Simulation summary

We ran r²SCAN on iridium silicide (Ir2Si) [Pnma] and found that its unit cell volume is 161.4 Å³, its number of formula units Z is 4 and its volume per atom is 13.45 Å³.
When vanadium tantalum carbide (VTaC2) [R-3m] is calculated with r²SCAN, the unit cell volume (hexagonal axes, Z = 3) is 120.9 Å³.
We ran GGA-PBEsol on ZnFeCr3AlSe8 [R3m] (remark: not the ground state) and found that its unit cell volume (hexagonal axes) is 849.2 Å³ and its number of formula units Z is 3.
We ran r²SCAN on FeSi22O44(PO4) [P1] and found that its unit cell volume is 910.8 Å³ and its number of atoms in the cell is 72.
We ran r²SCAN on Rb2AuGaH6 [Cm] and found that its unit cell volume (20 atoms) is 363.4 Å³.
We ran LDA on γ''-FeN and found that its unit cell volume (Z = 4) is 71.70 Å³.
We ran r2SCAN+U on sodium copper nickel fluoride (NaCuNiF6) [Pc] and found that its unit cell volume is 211.0 Å³, its number of formula units Z is 2 and its volume per atom is 11.72 Å³.
We ran r²SCAN on scandium aluminum nitride (ScAl2N3) [Imm2] and found that its unit cell volume (Z = 2) is 140.1 Å³.
When zirconium manganese boride (ZrMnB4) [Pbam] is calculated with r²SCAN, the unit cell volume is 214.6 Å³, the number of formula units Z is 4 and the volume per atom is 8.940 Å³.
We ran r2SCAN+U on Ni2F5 [P-1] and found that its unit cell volume is 156.5 Å³, its number of formula units Z is 2 and its volume per atom is 11.18 Å³.
We ran r2SCAN+rVV10 on Tl3CmBr6 [P21/c] and found that its unit cell volume (20 atoms) is 701.8 Å³ and its volume per atom is 35.09 Å³.
We ran r²SCAN on Y2Pd2O7 [Fd-3m] and found that its unit cell volume is 1043 Å³ and its number of formula units Z is 8.
When YPt2Ga2 intermetallic [P4/nmm] is calculated with r²SCAN, the unit cell volume is 182.5 Å³ and the number of formula units Z is 2.
We ran SevenNet-0 (machine-learned potential) on MnRuNiGa [F-43m] and found that its unit cell volume (16 atoms) is 205.7 Å³ and its volume per atom is 12.86 Å³.
We ran r2SCAN+rVV10 on Bi3AsTe6 [R3m] and found that its unit cell volume (hexagonal axes) is 996.9 Å³ and its number of formula units Z is 3.
When RaSrBiSbO6 [F-43m] is calculated with GGA-PBEsol, the unit cell volume (40 atoms) is 625.1 Å³.
We ran r2SCAN+rVV10 on potassium scandium telluride (KSc3Te5) [C2/m] and found that its unit cell volume is 1145 Å³, its number of formula units Z is 4 and its volume per atom is 31.80 Å³.
When Hg2OI [C2/m] is calculated with r2SCAN+D4, the unit cell volume (Z = 4) is 420.3 Å³.
When SnTa2CGe2 [I-4m2] is calculated with GGA-PBEsol, the unit cell volume (Z = 2) is 255.3 Å³.
When TaW7 [P4/mmm] is calculated with PET-OMat-S (machine-learned potential), the unit cell volume is 131.0 Å³ and the number of atoms in the cell is 8.
When MoP [P-6m2] is calculated with rSCAN, the unit cell volume (2 atoms) is 28.81 Å³ and the volume per atom is 14.41 Å³.
We ran r²SCAN on SrAu2In2 intermetallic [Pnma] and found that its unit cell volume is 496.6 Å³, its number of atoms in the cell is 20 and its volume per atom is 24.83 Å³.
When Sc3Mo4 intermetallic [I4/mmm] is calculated with GGA-PBEsol, the unit cell volume is 253.4 Å³ and the number of atoms in the cell is 14.
When PbReO4Cl [Pmn21] is calculated with GGA-PBE, the unit cell volume is 278.5 Å³ and the number of formula units Z is 2.
We ran HSEsol on potassium copper niobium selenide (K2CuNbSe4) [Fddd] and found that its unit cell volume is 1827 Å³ and its number of atoms in the cell is 64.
We ran SevenNet-l3i5 (machine-learned potential) on Pt3Mg3Ga2 [Pmm2] and found that its unit cell volume (8 atoms) is 128.9 Å³.
When Sn2SeS [P21/m] is calculated with r2SCAN+rVV10, the unit cell volume is 207.2 Å³, the number of formula units Z is 2 and the volume per atom is 25.90 Å³.
When Ba8Sn4S15 [Pca21] is calculated with r2SCAN+D4, the unit cell volume (216 atoms) is 6288 Å³.
We ran GGA-PBE on TiNi2Al intermetallic [Fm-3m] and found that its unit cell volume is 205.2 Å³ and its number of atoms in the cell is 16.
We ran PBE+D3(BJ) on Al4TeSeS2 [P3m1] (remark: doubtful) and found that its unit cell volume is 194.5 Å³, its number of atoms in the cell is 8 and its volume per atom is 24.31 Å³.
We ran GGA-PBEsol on zirconium tantalum carbide (ZrTa5C5) [C2/m] and found that its unit cell volume is 264.7 Å³ and its number of formula units Z is 2.
When BaCaSn2O6 [I-42m] is calculated with r²SCAN, the unit cell volume is 266.8 Å³ and the number of formula units Z is 2.